First-principles data

crystal; space group; method; result
Al₃GaSb₄; P-43m; PET-MAD-S 1.6+D3(BJ) (machine-learned potential); unit cell volume (8 atoms) 231.6 Å³
Li₃OsCl₈; C222; r²SCAN; unit cell volume (Z = 2) 553.0 Å³